First-principles data

Crystal  Space group  Theory  Result
cubic SrCd3O4  Pm-3m  AM05  volume of the conventional unit cell 112.4 Å³; number of formula units Z 1
trigonal PbTiBr6  P312  r²SCAN+D3(BJ)  volume of the conventional unit cell (8 atoms) 265.5 Å³
HCl  P63mc  r²SCAN  volume of the conventional unit cell (4 atoms) 83.86 Å³; volume per atom 20.97 Å³
NbZrTiO6  P3m1  GGA-PBE  volume of the conventional unit cell 93.72 Å³; number of atoms in the cell 9; volume per atom 10.41 Å³
MnFe2PdB2  Cmm2  GGA-PBEsol  volume of the conventional unit cell 227.8 Å³; number of formula units Z 4
orthorhombic W2Se3Te  Pmc2_1  PBE+D3(BJ)  volume of the conventional unit cell 252.5 Å³; number of formula units Z 2
KNaI2Cl4  P-1  PET-MAD-S 1.6 (machine-learned potential)  volume of the conventional unit cell (8 atoms) 272.3 Å³
Ti3Si5C8  P-4  r²SCAN  volume of the conventional unit cell (Z = 1) 182.0 Å³